Computed values

compound & space group & method & result \\
\hline
tantalum digermanide (TaGe2) & #180 & PET-OMAD-S (machine-learned potential) & unit cell volume (Z = 3) 142.2 Å³ \\
C15 TaCo2 & Fd-3m & revTPSS & unit cell volume (24 atoms) 294.1 Å³ \\
Be2(BO3)(OH) & #5 & r²SCAN+rVV10 & unit cell volume 140.3 Å³; number of atoms in the cell 16 \\
Au2NiSn & #129 & vdW-DF-C09 & unit cell volume 134.1 Å³; number of atoms in the cell 8; volume per atom 16.76 Å³ \\
B2 ScAl & - & DFT (PBEsol) & unit cell volume 37.42 Å³; number of atoms in the cell 2 \\
C15 ZrZn2 & - & PW91 & unit cell volume (24 atoms) 403.1 Å³ \\
CdIn2SiP4 & #121 & PET-OMAD-S (machine-learned potential) & unit cell volume (16 atoms) 369.9 Å³ \\
CdHg2S2Se & #36 & SOGGA11 & unit cell volume 713.9 Å³; number of formula units Z 4; volume per atom 29.75 Å³ \\
CaNb4Pd2 & #139 & DFT (r2SCAN) & unit cell volume (14 atoms) 263.3 Å³ \\
Sc3Ru4Zn5 & #164 & DFT (r2SCAN) & unit cell volume 182.0 Å³; number of formula units Z 1 \\
Ba2SrUO6 & R-3 & DFT (r2SCAN) & unit cell volume (hexagonal axes, 30 atoms) 523.2 Å³ \\
ScCl2 & Fm-3m & DFT (PBE) & unit cell volume 261.0 Å³; number of atoms in the cell 12 \\
MgHg7S4Se4 & P3m1 & DFT (PBEsol) & unit cell volume 431.0 Å³; number of formula units Z 1; volume per atom 26.94 Å³ \\
MnRh5Cu2 & #139 & DFT (PBEsol) & unit cell volume 204.8 Å³; number of atoms in the cell 16 \\
CoSi2Al6 & #189 & SCAN & unit cell volume (9 atoms) 135.0 Å³; volume per atom 15.00 Å³ \\
silver(I) bromide (AgBr) & #113 & r²SCAN+rVV10 & unit cell volume 193.5 Å³; number of formula units Z 4; volume per atom 24.19 Å³ \\